Simulation summary

compound; symmetry; functional; result
Cs2NaZrI6; C2/m; r²SCAN+rVV10; "electron effective mass along the b axis 0.81 mₑ; electron effective mass at 18° from c* 11 mₑ; electron effective mass at 18° from the a axis 38 mₑ"
trigonal GdLi3As2; P-3m1; r2SCAN; "mn* parallel to the (001) plane 0.30 mₑ; electron effective mass along c 0.76 mₑ"